Computed values

Crystal & Space group & Theory & Number of electrons per f.u. not assigned to any atom \\
\hline
hexagonal Sr$_2$Ca$_3$As$_3$ & P6$_3$/mcm & r²SCAN+rVV10 & 0.28 \\
orthorhombic Y$_6$Fe & Pnma & r²SCAN & 0.23 \\
rhombohedral Ba$_2$CoIr & R3m & r²SCAN+rVV10 & 0.08 \\
tetragonal CaMnC & P4/nmm & r²SCAN+rVV10 & 0.21 \\
cubic Sc$_{12}$Pt$_6$Bi & Im-3 & r²SCAN & 0.11 \\
orthorhombic Sc$_5$Sb$_3$ & Pnma & r²SCAN & 0.28 \\
La3Y2Sn3 & P63/mcm & r²SCAN & 0.08 \\
monoclinic Y$_6$Mg$_2$C & C2/m & r²SCAN & 0.66 \\